Computed values

At the r2SCAN meta-GGA level, ZnGeAsP (space group Cc) shows a bulk over shear modulus of 1.55, a longitudinal sound speed of 5.46 km/s, a transverse sound speed of 3.21 km/s, a mean sound speed of 3.56 km/s, a Debye temperature of 383 K and a minimum lattice thermal conductivity of 0.86 W/(m K).

At the r2SCAN meta-GGA level, Ca<sub>5</sub>Sn<sub>3</sub>O (space group I4/mcm) (remark: metallic, and in good metals electrons carry most of the heat) shows a bulk over shear modulus of 1.55, a longitudinal sound speed of 4.29 km/s, a transverse sound speed of 2.53 km/s, a mean sound speed of 2.80 km/s, a Debye temperature of 274 K and a minimum lattice thermal conductivity of 0.56 W/(m K).

According to r2SCAN meta-GGA, Ba<sub>2</sub>SrMoO<sub>6</sub> (space group C2/m) has a bulk over shear modulus of 3.17, a longitudinal sound speed of 5.23 km/s, a transverse sound speed of 2.46 km/s, a mean sound speed of 2.77 km/s, a Debye temperature of 329 K and a minimum lattice thermal conductivity of 0.90 W/(m K).

At the r2SCAN meta-GGA level, HfCuGaGe (space group P4/nmm) (remark: metallic, and in good metals electrons carry most of the heat) shows a bulk over shear modulus of 1.71, a longitudinal sound speed of 4.73 km/s, a transverse sound speed of 2.71 km/s, a mean sound speed of 3.01 km/s, a Debye temperature of 355 K and a minimum lattice thermal conductivity of 0.88 W/(m K).

At the r2SCAN meta-GGA level, HfTiMnCo (space group F-43m) (remark: metallic, and in good metals electrons carry most of the heat) shows a bulk over shear modulus of 1.98, a longitudinal sound speed of 5.37 km/s, a transverse sound speed of 2.95 km/s, a mean sound speed of 3.28 km/s, a Debye temperature of 403 K and a minimum lattice thermal conductivity of 1.1 W/(m K).

At the r2SCAN meta-GGA level, ZnBe<sub>2</sub>Se<sub>3</sub> (space group Cc) shows a bulk over shear modulus of 1.63, a longitudinal sound speed of 5.36 km/s, a transverse sound speed of 3.12 km/s, a mean sound speed of 3.46 km/s, a Debye temperature of 387 K and a minimum lattice thermal conductivity of 0.91 W/(m K).

At the r2SCAN meta-GGA level, Sc<sub>4</sub>PtZnGa<sub>2</sub> (space group R-3m) (remark: metallic, and in good metals electrons carry most of the heat) shows a bulk over shear modulus of 2.14, a longitudinal sound speed of 4.90 km/s, a transverse sound speed of 2.63 km/s, a mean sound speed of 2.93 km/s, a Debye temperature of 331 K and a minimum lattice thermal conductivity of 0.81 W/(m K).

Experiment gives As2Se3 (amorphous) a longitudinal speed of sound of 2.25 km/s, a transverse speed of sound of 1.29 km/s (290 K) and a Debye temperature of 350 K (calorimetric, glass, from Cp-T curves up to Tg, ±50 K, heat capacity curves). At the r2SCAN+rVV10 level, arsenic triselenide (space group P-3m1) shows a bulk over shear modulus of 1.78, a longitudinal sound speed of 3.57 km/s, a transverse sound speed of 2.02 km/s, a mean sound speed of 2.25 km/s, a Debye temperature of 234 K and a minimum lattice thermal conductivity of 0.52 W/(m K).

At the r2SCAN+rVV10 level, orthorhombic AlScSe₃ (space group No. 62) shows a bulk over shear modulus of 1.86, a longitudinal sound speed of 3.89 km/s, a transverse sound speed of 2.18 km/s, a mean sound speed of 2.42 km/s, a Debye temperature of 244 K and a minimum lattice thermal conductivity of 0.53 W/(m K).

At the r2SCAN+rVV10 level, K2EuGeSe5 (space group P21/c) shows a bulk over shear modulus of 1.99, a longitudinal sound speed of 3.24 km/s, a transverse sound speed of 1.78 km/s, a mean sound speed of 1.98 km/s, a Debye temperature of 193 K and a minimum lattice thermal conductivity of 0.41 W/(m K).

Experiment gives MnCl2 (R-3m) a Debye temperature of 324 K (calorimetric, from heat capacity using layer-lattice formula). At the r2SCAN+U+rVV10 level, scacchite (manganese(II) chloride) (space group R-3m) shows a bulk over shear modulus of 1.87, a longitudinal sound speed of 3.70 km/s, a transverse sound speed of 2.07 km/s, a mean sound speed of 2.30 km/s, a Debye temperature of 241 K and a minimum lattice thermal conductivity of 0.54 W/(m K).

At the r2SCAN meta-GGA level, Zr2Cu4GaAl (space group P-3m1) (remark: metallic, and in good metals electrons carry most of the heat) shows a bulk over shear modulus of 1.98, a longitudinal sound speed of 5.67 km/s, a transverse sound speed of 3.11 km/s, a mean sound speed of 3.47 km/s, a Debye temperature of 417 K and a minimum lattice thermal conductivity of 1.1 W/(m K).

At the r2SCAN meta-GGA level, NiRhIr<sub>2</sub> (space group Pmm2) (remark: metallic, and in good metals electrons carry most of the heat) shows a bulk over shear modulus of 1.82, a longitudinal sound speed of 5.54 km/s, a transverse sound speed of 3.12 km/s, a mean sound speed of 3.47 km/s, a Debye temperature of 436 K and a minimum lattice thermal conductivity of 1.2 W/(m K).

At the r2SCAN meta-GGA level, defect chalcopyrite ZnGa2Se4 (space group I-4) shows a bulk over shear modulus of 1.61, a longitudinal sound speed of 3.99 km/s, a transverse sound speed of 2.33 km/s, a mean sound speed of 2.58 km/s, a Debye temperature of 266 K and a minimum lattice thermal conductivity of 0.57 W/(m K).

At the r2SCAN+rVV10 level, C<sub>18</sub>H<sub>12</sub>N<sub>2</sub>NiS<sub>2</sub> (space group P2<sub>1</sub>/c) shows a bulk over shear modulus of 2.42, a longitudinal sound speed of 3.80 km/s, a transverse sound speed of 1.96 km/s, a mean sound speed of 2.19 km/s, a Debye temperature of 307 K and a minimum lattice thermal conductivity of 0.95 W/(m K).

According to r2SCAN+rVV10, C4H4MnN8O2 (space group P21/c) has a bulk over shear modulus of 3.28, a longitudinal sound speed of 4.15 km/s, a transverse sound speed of 1.93 km/s, a mean sound speed of 2.18 km/s, a Debye temperature of 297 K and a minimum lattice thermal conductivity of 0.94 W/(m K).

At the r2SCAN+rVV10 level, C12H13NO (space group P21) shows a bulk over shear modulus of 2.15, a longitudinal sound speed of 3.87 km/s, a transverse sound speed of 2.07 km/s, a mean sound speed of 2.31 km/s, a Debye temperature of 336 K and a minimum lattice thermal conductivity of 1.1 W/(m K).

At the r2SCAN meta-GGA level, MnP-type ruthenium monophosphide (remark: metallic, and in good metals electrons carry most of the heat) shows a bulk over shear modulus of 2.05, a longitudinal sound speed of 6.48 km/s, a transverse sound speed of 3.52 km/s, a mean sound speed of 3.93 km/s, a Debye temperature of 492 K and a minimum lattice thermal conductivity of 1.3 W/(m K).

According to r2SCAN meta-GGA, Sc<sub>5</sub>RhPt<sub>4</sub> (space group P4/mmm) (remark: metallic, and in good metals electrons carry most of the heat) has a bulk over shear modulus of 3.48, a longitudinal sound speed of 4.46 km/s, a transverse sound speed of 2.03 km/s, a mean sound speed of 2.29 km/s, a Debye temperature of 263 K and a minimum lattice thermal conductivity of 0.70 W/(m K).

According to r2SCAN+rVV10, C<sub>18</sub>H<sub>18</sub>Eu<sub>2</sub>N<sub>2</sub>O<sub>22</sub> (space group P-1) has a bulk over shear modulus of 1.82, a longitudinal sound speed of 4.25 km/s, a transverse sound speed of 2.39 km/s, a mean sound speed of 2.66 km/s, a Debye temperature of 371 K and a minimum lattice thermal conductivity of 1.1 W/(m K).

At the r2SCAN meta-GGA level, YbHg<sub>3</sub> (space group P6<sub>3</sub>/mmc) (remark: metallic, and in good metals electrons carry most of the heat) shows a bulk over shear modulus of 3.91, a longitudinal sound speed of 2.24 km/s, a transverse sound speed of 0.98 km/s, a mean sound speed of 1.11 km/s, a Debye temperature of 114 K and a minimum lattice thermal conductivity of 0.28 W/(m K).

At the r2SCAN meta-GGA level, HfFe<sub>6</sub>Sn<sub>6</sub> (space group P6/mmm) (remark: metallic, and in good metals electrons carry most of the heat) shows a bulk over shear modulus of 1.76, a longitudinal sound speed of 4.67 km/s, a transverse sound speed of 2.66 km/s, a mean sound speed of 2.95 km/s, a Debye temperature of 342 K and a minimum lattice thermal conductivity of 0.84 W/(m K).

At the r2SCAN+rVV10 level, monoclinic C₈H₁₉AlCl₂N₂ (space group P2₁, monoclinic) shows a bulk over shear modulus of 1.85, a longitudinal sound speed of 3.43 km/s, a transverse sound speed of 1.92 km/s, a mean sound speed of 2.14 km/s, a Debye temperature of 303 K and a minimum lattice thermal conductivity of 0.91 W/(m K).

According to r2SCAN meta-GGA, Hf<sub>6</sub>PtSb<sub>2</sub> (space group P-62m) (remark: metallic, and in good metals electrons carry most of the heat) has a bulk over shear modulus of 1.90, a longitudinal sound speed of 4.21 km/s, a transverse sound speed of 2.34 km/s, a mean sound speed of 2.61 km/s, a Debye temperature of 281 K and a minimum lattice thermal conductivity of 0.65 W/(m K).

According to r2SCAN meta-GGA, Ca<sub>6</sub>Si<sub>2</sub>O (space group Fm-3m) has a bulk over shear modulus of 1.11, a longitudinal sound speed of 6.61 km/s, a transverse sound speed of 4.23 km/s, a mean sound speed of 4.65 km/s, a Debye temperature of 479 K and a minimum lattice thermal conductivity of 1.0 W/(m K).

At the r2SCAN meta-GGA level, Ba3Sc2Ge4O14 (space group C2) shows a bulk over shear modulus of 2.13, a longitudinal sound speed of 5.60 km/s, a transverse sound speed of 3.01 km/s, a mean sound speed of 3.36 km/s, a Debye temperature of 407 K and a minimum lattice thermal conductivity of 1.1 W/(m K).

At the r2SCAN meta-GGA level, AuZnAl (space group Fddd) (remark: metallic, and in good metals electrons carry most of the heat) shows a bulk over shear modulus of 5.95, a longitudinal sound speed of 3.81 km/s, a transverse sound speed of 1.41 km/s, a mean sound speed of 1.60 km/s, a Debye temperature of 182 K and a minimum lattice thermal conductivity of 0.54 W/(m K).

According to r2SCAN meta-GGA, BaScGa (space group P4/nmm) (remark: metallic, and in good metals electrons carry most of the heat) has a bulk over shear modulus of 1.78, a longitudinal sound speed of 3.69 km/s, a transverse sound speed of 2.09 km/s, a mean sound speed of 2.32 km/s, a Debye temperature of 220 K and a minimum lattice thermal conductivity of 0.44 W/(m K).

At the r2SCAN meta-GGA level, Y<sub>2</sub>HfFe<sub>9</sub> (space group R-3m) (remark: metallic, and in good metals electrons carry most of the heat) shows a bulk over shear modulus of 2.21, a longitudinal sound speed of 4.93 km/s, a transverse sound speed of 2.62 km/s, a mean sound speed of 2.93 km/s, a Debye temperature of 352 K and a minimum lattice thermal conductivity of 0.92 W/(m K).

According to r2SCAN meta-GGA, CuSc<sub>2</sub>SbO<sub>6</sub> (space group R3) has a bulk over shear modulus of 2.66, a longitudinal sound speed of 6.46 km/s, a transverse sound speed of 3.23 km/s, a mean sound speed of 3.63 km/s, a Debye temperature of 472 K and a minimum lattice thermal conductivity of 1.4 W/(m K).

At the r2SCAN meta-GGA level, SmCuAl (space group P-62m) (remark: metallic, and in good metals electrons carry most of the heat) shows a bulk over shear modulus of 2.14, a longitudinal sound speed of 4.43 km/s, a transverse sound speed of 2.38 km/s, a mean sound speed of 2.66 km/s, a Debye temperature of 292 K and a minimum lattice thermal conductivity of 0.70 W/(m K).

At the r2SCAN meta-GGA level, Zr<sub>3</sub>PdPt<sub>2</sub>In<sub>3</sub> (space group P-62m) (remark: metallic, and in good metals electrons carry most of the heat) shows a bulk over shear modulus of 2.33, a longitudinal sound speed of 4.68 km/s, a transverse sound speed of 2.44 km/s, a mean sound speed of 2.73 km/s, a Debye temperature of 303 K and a minimum lattice thermal conductivity of 0.74 W/(m K).